Task: estimate the r2SCAN result for monoclinic Li3N3Br2 [C2].
Answer: unit-cell volume 295.7 Å³ and number of formula units Z 2